DFT results

monoclinic Ag₃In [C2/m] by r²SCAN => formation energy -0.03 eV per atom